DFT results

When Na2AgSb (Cmcm) is calculated with r²SCAN+rVV10, the theoretical direct band gap with SOC is 0.94 eV.
We ran r²SCAN+rVV10 on In₃HfBr₇ (Cm) and found that its theoretical direct band gap with SOC is 2.01 eV.
We ran r²SCAN+rVV10 on TaP₄S₆Cl₅ (P1̄) and found that its theoretical direct band gap with SOC is 2.25 eV.
When K₂CdSbH (P2₁/m) is calculated with r²SCAN+rVV10, the theoretical direct band gap with SOC is 1.18 eV.